First-principles data

| formula | space group | system | functional | remark | result |
|---|---|---|---|---|---|
| Au2AgSn4(10-11) slab | R-3m | 7.8 Å thick | DFT (LDA) | doubtful | E_vac − EF 4.30 eV |
| Er2O2(CN2) | P-3m1 | electron carriers | hybrid DFT (HSE06) | - | peak relaxation-time-normalized power factor at 300 K 3.7 ×10¹⁰ W/(m K² s); peak relaxation-time-normalized power factor at 600 K 10 ×10¹⁰ W/(m K² s); peak relaxation-time-normalized power factor at 900 K 18 ×10¹⁰ W/(m K² s) |
| Ca8Ru3N8 | C2/m | - | DFT (r2SCAN) | - | ΔHf -0.81 eV atom⁻¹ |
| Ti4Cr3Mn5 | Amm2 | (001) surface, ending in Mn over 2 Ti and, on the other side, ending in Cr over 2 Ti | DFT (r2SCAN) | - | averaged surface energy E_surf 2.07 J/m²; average of the principal surface stresses (mean of both faces, tension positive) -1.5 N/m |
| LaAg4Si2(010) slab | Cmmm | - | DFT (r2SCAN) | - | E_vac − EF 3.93 eV |
| C18H17BrN2O2 | P2_1 | - | r2SCAN+rVV10 | - | Vzz at the Br nucleus 72.3 ×10²¹ V/m²; EFG asymmetry parameter η at the Br site 0.05; size of the Br NMR quadrupolar coupling CQ 540 MHz; max. NQR freq. (Br) 270 MHz |
| Ba2AlNbO6 | Fm-3m | - | Hartree-Fock | - | lowest zone-centre optic mode frequency (negative when imaginary) 151.3 cm-1 |
| Ca4Hf4O11 | Pm | - | a search for hops corrected in HSE06 (with a learned potential, which alone relaxed some or all structures) | - | HSE06 migration barrier of interstitial Cu along the lowest-energy path 2.347 eV |
| Sn3PoS8 | R-3m | - | r2SCAN+rVV10 | - | energy above the convex hull 10 meV atom⁻¹; cohesive energy per atom 3.51 eV atom⁻¹; crystal density 4.70 g/cc; E_form (SOC) -0.350 eV atom⁻¹ |
| Ca3Nb4O12F2 | R-3m | - | hybrid DFT (HSE06) | - | magnetic moment 0.00 Bohr magnetons per atom |
| Fe4GaAl3 | P4/mmm | - | DFT (r2SCAN) | - | computed electronic band gap 0.00 eV |
| Sb2OSe2 | P4/nmm | - | r2SCAN+rVV10 | - | volume 22.0 Å^3/atom |